Computed values

| Formula | Space group | Functional | Result |
|---|---|---|---|
| BeVF4 | Cmcm | HSE | calculated minimum direct band gap 4.68 eV |
| Be2PN3 | Cmc21 | HSE | calculated minimum direct band gap 6.48 eV; calculated band gap with SOC 6.33 eV |
| zinc zirconate | R3̄c, No. 167 | HSE | calculated minimum direct band gap 5.43 eV |
| purpurite (manganese(III) orthophosphate) | - | r²SCAN | calculated minimum direct band gap 1.27 eV |
| TiYSbO₆ | P312, No. 149 | HSE | calculated minimum direct band gap 4.78 eV |
| MnSrSbO₆ | P312, No. 149 | HSE | calculated minimum direct band gap 0.97 eV |
| Ga2Al2Sb3As | P-4m2 | r2SCANh | calculated minimum direct band gap 1.13 eV; calculated band gap with SOC 0.92 eV; density 4.83 g/cm3; energy relative to competing phases 27 meV/atom |
| ScInN2 | Pna21 | HSE | calculated minimum direct band gap 3.38 eV; density 5.25 g/cm3; energy relative to competing phases 183 meV/atom |